Calculated properties

* NbBaKO4 (space group Cmc21, #36): r²SCAN total magnetic moment 0.00 μB/formula unit
* Ta5GeB2 (space group I4/mcm, #140): GGA-PBE total magnetic moment 0.00 μB/formula unit
* Hf4PdCu (space group P4/mmm): r²SCAN total magnetic moment 0.00 μB/formula unit
* Ni6Ca2P3 (space group P-62m, #189): r²SCAN total magnetic moment 0.00 μB/formula unit
* CuMn2Se4 (space group C2/m): PBEsol+SOC (remark: doubtful: the result may owe much to the strain of another method's geometry; another spin order may be lower) total magnetic moment 6.98 μB/formula unit
* Ti4Cu4La4Ba4O23 (space group P4/mmm, #123): r²SCAN total magnetic moment 0.00 μB/formula unit
* CoTa (space group Pm-3m, #221): r²SCAN (remark: not the ground state) total magnetic moment 1.84 μB/formula unit
* T′-phase CuLa2O4: r²SCAN+rVV10 total magnetic moment 0.00 μB/formula unit
* Pt4La3Ge4 (space group Immm, #71): r²SCAN total magnetic moment 0.00 μB/formula unit
* MnCaAs2 (space group Imm2, #44): r²SCAN total magnetic moment 0.00 μB/formula unit
* FeCrSi2 (space group Fm-3m, #225): MS-PBEl (remark: another spin order may be lower) total magnetic moment 1.63 μB/formula unit
* FeOF (space group Pmc21, #26): r²SCAN+U total magnetic moment 0.00 μB/formula unit
* Cu3Ru4O12 (space group P-1): r²SCAN (remark: the magnetic order is undecided) total magnetic moment 0.00 μB/formula unit
* CrB-type MnB: GGA-PBEsol total magnetic moment 1.74 μB/formula unit
* Mo2Hf2N (space group P4/nmm, #129): r²SCAN total magnetic moment 0.00 μB/formula unit
* TiY3O6 (space group P-62m, #189): LDA (remark: another spin order may be lower) total magnetic moment 0.74 μB/formula unit
* chalcopyrite AlCuTe2: r²SCAN+rVV10 total magnetic moment 0.00 μB/formula unit
* Cr3FeS4 (space group I-42m): HSE (remark: another spin order may be lower) total magnetic moment 14.0 μB/formula unit
* KBrCl2 (space group Pa-3): r²SCAN+rVV10 total magnetic moment 0.00 μB/formula unit
* MnAlPb (space group Pnma): GGA-PBEsol (remark: another spin order may be lower) total magnetic moment 2.79 μB/formula unit
* Ni5Co4Cu3 (space group Pmm2, #25): AM05 (remark: another spin order may be lower) total magnetic moment 9.44 μB/formula unit
* Mg3SbP (space group Pba2, #32): r²SCAN+rVV10 total magnetic moment 0.00 μB/formula unit
* NiFe2Cr (space group P4mm, #99): LDA (remark: another spin order may be lower) total magnetic moment 2.61 μB/formula unit
* GdTlSeS (space group R3m, #160): r²SCAN+rVV10 total magnetic moment 0.00 μB/formula unit